DFT results

Cu3Ge (I4/mmm)
functional: DFT-r2SCAN
energy above the ground-state hull: 40 meV atom⁻¹
cohesive energy per atom: 3.85 eV/atom
density of states at the Fermi energy: 0.26 per eV per atom
γ_band: 2.48 mJ/(mol K²)
mass density: 8.84 g/cm³

Fe4GdSrC4 (P4/mmm)
functional: DFT-r2SCAN
energy above the ground-state hull: 151 meV atom⁻¹
cohesive energy per atom: 5.49 eV/atom
density of states at the Fermi energy: 0.44 per eV per atom
γ_band: 10.4 mJ/(mol K²)
mass density: 7.07 g/cm³

In4Rh5Nb (P4/mmm)
functional: DFT-r2SCAN
energy above the ground-state hull: 39 meV atom⁻¹
cohesive energy per atom: 4.81 eV/atom
density of states at the Fermi energy: 0.55 per eV per atom
γ_band: 12.9 mJ/(mol K²)
mass density: 10.84 g/cm³

Pd3NbHf4 (P4/mmm)
functional: DFT-r2SCAN
energy above the ground-state hull: 82 meV atom⁻¹
cohesive energy per atom: 5.98 eV/atom
density of states at the Fermi energy: 0.98 per eV per atom
γ_band: 18.56 mJ/(mol K²)
mass density: 12.62 g/cm³
formation enthalpy with spin-orbit coupling: -0.460 eV/atom

ScZrZn (Cmcm)
functional: DFT-r2SCAN
energy above the ground-state hull: 70 meV atom⁻¹
cohesive energy per atom: 3.93 eV/atom
density of states at the Fermi energy: 0.70 per eV per atom
γ_band: 4.95 mJ/(mol K²)
mass density: 5.46 g/cm³

Pd2Hf3Si3 (Cmcm)
functional: DFT-r2SCAN
energy above the ground-state hull: 35 meV atom⁻¹
cohesive energy per atom: 6.08 eV/atom
density of states at the Fermi energy: 0.34 per eV per atom
γ_band: 6.40 mJ/(mol K²)
mass density: 10.54 g/cm³
formation enthalpy with spin-orbit coupling: -0.912 eV/atom

Ru6Th2C5 (P4/mbm)
functional: DFT-r2SCAN
energy above the ground-state hull: 0.0 meV atom⁻¹
cohesive energy per atom: 7.01 eV/atom
density of states at the Fermi energy: 0.51 per eV per atom
γ_band: 15.6 mJ/(mol K²)
mass density: 10.84 g/cm³
formation enthalpy with spin-orbit coupling: -0.259 eV/atom

Sn2PtNiMg2Li2 (P-4m2)
functional: DFT-r2SCAN
energy above the ground-state hull: 2 meV atom⁻¹
cohesive energy per atom: 3.45 eV/atom
density of states at the Fermi energy: 0.29 per eV per atom
γ_band: 5.44 mJ/(mol K²)
mass density: 7.17 g/cm³
formation enthalpy with spin-orbit coupling: -0.512 eV/atom